Computed values

We ran r²SCAN on Mg2C3 [Pnnm] and found that its Frohlich parameter (hole) is 1.8 and its Fröhlich coupling constant α_e is 1.1.

We ran r²SCAN on rock salt magnesium monosulfide and found that its Frohlich parameter (hole) is 2.4 and its Fröhlich coupling constant α_e is 1.3.

When Hf3ZrO8 [P-1, no. 2] is calculated with r²SCAN, the Frohlich parameter (hole) is 3.5 and the Fröhlich coupling constant α_e is 2.9.